First-principles data

DFT (r2SCAN) gives RhPdP (P4/nmm) an average interband dielectric loss factor ε″ over the 800–2500 nm band of 27.
DFT (r2SCAN) gives Ir3Ni4 (I4/mmm, No. 139) an abs(m_spin) on Ni (SOC) of 0.81 Bohr magnetons.
r2SCAN+U and HSE06 gives NiTi(PO4)2 (P21/m) an optical dielectric constant of 3.41, an ε_0 − ε_∞ of 5.59, a n of 1.85, a birefringence magnitude of 0.050, a below-gap reflectance of 0.088 and an optical polarizability of 14.6 Å³ per formula unit.
r2SCAN+rVV10 gives La2MnSe5Sn (Cmc21, No. 36) a shear elastic modulus of 25.8 GPa, a tensile modulus of 67.4 GPa, a lateral contraction ratio ν of 0.31, a ρ of 6.02 g/cm^3, a bulk modulus B of 57.7 GPa and an A^U of 0.57.
r2SCAN + SOC gives BiLa3O3 (C2/m, No. 12) (remark: The undoped crystal's own electrons and holes change the coefficient by 10 μV/K or more up to 10¹⁸ per cm³ at 600 K and up to 10¹⁹ at 900 K, and the second set's often at heavier doping and lower temperature too. Those values hang on the gap, and on giving electrons and holes the same relaxation time. r2SCAN usually makes a gap too narrow. HSE06 gives these bands a gap of 0.89 eV) an intrinsic S(600 K) along the σ_max axis of 667 μV K⁻¹, an intrinsic S(900 K) along the σ_max axis of 484 μV K⁻¹, a 600 K undoped thermopower along the axis of second-highest σ of -376 μV K⁻¹, a 900 K undoped thermopower along the axis of second-highest σ of -327 μV K⁻¹, a 600 K undoped thermopower along the axis of third-highest σ of -498 μV K⁻¹ and a 900 K undoped thermopower along the axis of third-highest σ of -407 μV K⁻¹.
DFT (r2SCAN) predicts that BGa2Ru2Sr (P4/mmm, No. 123) has a d_NN(Ru–B) of 2.10 angstrom, a d_NN(Ru–Ga) of 2.56 angstrom and a d_NN(Sr–B) of 2.84 angstrom.
r2SCAN with HSE06 band edges predicts that substitutional Sm on the Cd site (Sm_Cd) in CdSSe4Zn4 (Imm2, No. 44) (remark: 4f levels left out) has an E(1+/0) - E_VBM of 2.28 eV and an E_CBM - E(1+/0) of 0.02 eV.
hybrid DFT (HSE06) predicts that RhSbTa6 (Pm-3, No. 200) (superlattice period 1 + 1) has a calculated electronic band gap of 0.00 eV.